| crystal | symmetry | functional | result |
|---|---|---|---|
| RuNi₂ | Amm2, no. 38 | PET-OMat-S (machine-learned potential) | conventional cell volume (Z = 4) 142.9 Å³ |
| TaAl5 | Amm2 | HSE03 | unit cell volume (12 atoms) 195.5 Å³; volume per atom 16.29 Å³ |
| MgHg₂WN₄ | I4̄2m, no. 121 | PET-MAD-S 1.6 (machine-learned potential) | volume of the conventional unit cell 240.2 Å³; number of formula units Z 2 |
| CoFe | R3̄m, no. 166 | PBEsol | cell volume V (hexagonal axes) 64.07 Å³; number of formula units Z 3 |
| Ba₂ZnSeO₆ | Fm3̄m, no. 225 | PBEsol+U | volume of the conventional unit cell (Z = 4) 503.8 Å³ |
| Cs₅ClI₄ | Immm, no. 71 | rev-vdW-DF2 | unit cell volume (20 atoms) 1094 Å³ |
| Zn₂STe | P3m1, no. 156 | Stillinger-Weber (force field) | unit-cell volume 290.1 Å³; number of atoms in the cell 12; volume per atom 24.17 Å³ |
| TiPdNi₂Ge₄ | Pm, no. 6 | LDA | unit cell volume 116.3 Å³; number of atoms in the cell 8; volume per atom 14.54 Å³ |
| Ba2AgN | R3m | r²SCAN+rVV10 | unit-cell volume (hexagonal axes, 12 atoms) 338.8 Å³ |
| Li₃Ta₈Ir₈Al₃Sn₅ | R3m, no. 160 | r²SCAN | unit cell volume (hexagonal axes, Z = 3) 1410 Å³ |
| LaHfNO₂ | Pmma, no. 51 | MACE-MPA-0+D3(BJ) (machine-learned potential) | unit-cell volume 138.7 Å³; number of formula units Z 2 |
| Mg5Zn2O7 | I4/mmm | r²SCAN | unit cell volume 263.2 Å³; number of atoms in the cell 28 |
| AuIn₁₅Ga₁₆Sb₃₂ | I4̄m2, no. 119 | r²SCAN+rVV10 | unit cell volume 4005 Å³; number of formula units Z 2 |
| CaLaSn | P6₃/mmc, no. 194 | PET-MAD-S 1.6 (machine-learned potential) | cell volume 184.1 Å³; number of atoms in the cell 6 |
| Ca₂Hf₂Ni₁₁Pd | I4/mmm, no. 139 | PBEsol | unit cell volume 423.1 Å³; number of atoms in the cell 32 |
| Ba7Nb2O12 | P2/c | r²SCAN | cell volume V 759.8 Å³; number of formula units Z 2; volume per atom 18.09 Å³ |